Simulation summary

r2SCAN+rVV10 predicts that γ-Sr₂GeSe₄(100) with a hexagonal NdGa₂(0001) overlayer has a minimum atom–atom distance between film and substrate of 2.84 Å and a potential step due to the interface dipole of 0.903 eV.